Computed values

Formula & Space group & Functional & Remark & Total magnetic moment [μB per formula unit] \\
\hline
Hf$_{2}$NiAs & P2$_{1}$/m, monoclinic & r2SCAN+rVV10 & - & 0.00 \\
AgGdO$_{2}$ & R-3m, rhombohedral & DFT (r2SCAN) & - & 0.00 \\
CuGe & P6$_{3}$/mmc, hexagonal & DFT (r2SCAN) & - & 0.00 \\
Pt$_{7}$Ni$_{2}$ & P-31m, trigonal & BEEF-vdW & other calculations of this phase find no net moment & 3.79 \\
NaHg & Cmmm, orthorhombic & DFT (PBEsol) & - & 0.00 \\
BiSc$_{3}$Te$_{6}$ & C2/m, monoclinic & r2SCAN+rVV10 & - & 0.00 \\
CuHfF6 & C2/m & r2SCAN+U & - & 0.00 \\
Hf2SnC MAX phase & P63/mmc & DFT (r2SCAN) & - & 0.00 \\